DFT results

Calculations on a Sb-for-Se substitution (SbSe) (site 4 of 4) in Pt2Se8SnTi (space group #2) (1 out of 16) with TM yield a density of states within about 0.4 eV of the Fermi energy of 0.278 states/eV per atom.